DFT results

Within DFT (r2SCAN), the Mg–N complex (Mg$_{\mathrm{In}}$–N$_{\mathrm{O}}$) in c-In$_{2}$O$_{3}$ (remark: the host may rearrange around Mg_In–N_O(+4)) is found to have a metastable (4+/3+) charge transition level above the VBM of 0.19 eV.

Nb$_{3}$W$_{5}$ in Im$\bar{3}$m was studied in DFT-PBEsol, where its bulk modulus B equals 270 GPa.

Within DFT (r2SCAN), schoenite (K$_{2}$Mg(SO$_{4}$)$_{2}$·6H$_{2}$O) (remark: without LO-TO splitting) is found to have an ω$_{max}$(Γ) of 3503 cm⁻¹.

Within r²SCAN+rVV10, Cs4U3NpS12 in Im-3m is found to have an EFG V$_{zz}$ (Cs) of 0.53 ×10²¹ V/m², an EFG asymmetry parameter η at the Cs site of 0.46, a magnitude of the Cs quadrupole coupling constant of 0.044 MHz and a highest nuclear quadrupole resonance frequency of cesium of 0.009 MHz.

Within r²SCAN+SOC, γ-CsPbI$_{3}$ is found to have a r2SCAN-calculated gap including spin-orbit effects of 1.00 eV.

Sc$_{5}$MnCo$_{6}$ in Immm was studied in DFT (r2SCAN), where its magnetic moment on the manganese atom equals 3.37 Bohr magnetons.

Within DFT (r2SCAN), V$_{2}$O$_{3}$(SeO$_{4}$)$_{2}$ in C2/c is found to have a maximum polar-mode LO frequency ω$_{LO}$ of 1100 cm⁻¹.

Within r²SCAN+rVV10, BaInGe$_{2}$S$_{6}$ in C2/c is found to have a bulk modulus B of 48 GPa.

Within DFT (r2SCAN), Ba$_{3}$SrRhO$_{6}$ in R$\bar{3}$c (300 K) is found to have a median mean free path of heat-carrying phonons of 22 nm, a median phonon group velocity (heat-carrying modes) of 2.5 km s⁻¹ and a median phonon lifetime (heat-carrying modes) of 8.7 ps.

Interstitial Te in HgCd$_{2}$Te$_{3}$ in Cmc2$_{1}$ (growth conditions most conducive to defect formation) was studied in r²SCAN+rVV10 with HSE06 band edges, where its defect formation enthalpy with the Fermi energy at midgap equals 1.46 eV.

melt-quenched amorphous silicon aluminum lanthanum oxide (Si$_{0.79}$Al$_{0.14}$La$_{0.07}$O$_{1.895}$) was studied in a learned potential, where its density ρ equals 2.534 g/cm3, its number density n equals 66.952 atoms/nm³ and its average cation coordination number equals 4.193.

a chalcopyrite MgGeP$_{2}$(101)/tetragonal CuGaSe$_{2}$(101) stack, lattice match 2 was studied in r²SCAN+rVV10 with HSE06 band edges (remark: this method missed its lab check), where its conduction band offset ΔE$_{c}$ (positive if lower in CuGaSe$_{2}$) equals 0.48 eV.